Computed values

With PBE0, we obtain for the (Hf_{Al} + Hf_{Al}) complex in sapphire (aluminum oxide) a binding energy (positive if they attract) (Hf_Al(+1) + Hf_Al(+1) → Hf_Al–Hf_Al(+2)) of -0.36 eV, a binding energy (positive if they attract) (Hf_Al(0) + Hf_Al(+1) → Hf_Al–Hf_Al(+1)) of 1.01 eV, a binding energy (positive if they attract) (Hf_Al(0) + Hf_Al(0) → Hf_Al–Hf_Al(0)) of 1.71 eV, a binding energy (positive if they attract) (Hf_Al(-1) + Hf_Al(0) → Hf_Al–Hf_Al(-1)) of 2.11 eV and a binding energy (positive if they attract) (Hf_Al(-1) + Hf_Al(-1) → Hf_Al–Hf_Al(-2)) of 1.80 eV.